DFT results

crystal & symmetry & system & functional & remark & result \\
\hline
BiHgCsF$_{6}$ & P312 & neutral fluorine interstitial, 27-atom cell, from the pure elements & LDA & doubtful: it includes the strain energy of another functional's geometry & E$_{form}$ -0.86 eV \\
Cr4InGeN2 & P-6m2 & - & r²SCAN & - & maximum local spin magnetic moment μ$_{spin}$ within a sphere 2.65 μ_B; mean spin splitting ⟨ΔE$_{s}$⟩ of the filled bands (topmost 1 eV) 0.011 eV; avg. spin splitting (CBM to CBM + 1 eV) 0.016 eV; maximum spin polarisation of the current 0.0 %; energy difference E$_{non}$-AM − E$_{AM}$ between the most stable non-altermagnetic and altermagnetic orders 0.7 meV per magnetic atom \\
Nb$_{2}$HfTe$_{6}$ & P-31m & - & r²SCAN+D3(BJ) & without LO-TO splitting & highest optical phonon frequency at Γ 236 cm-1 \\
C$_{19}$H$_{13}$BrO$_{3}$S & P-1 & - & r²SCAN+rVV10 & - & mean Bader charge on carbon atoms 0.02 e; mean Bader charge on hydrogen atoms 0.08 e; mean Bader charge on oxygen atoms -1.31 e; mean Bader charge on sulfur atoms 2.67 e; mean Bader charge on bromine atoms -0.12 e \\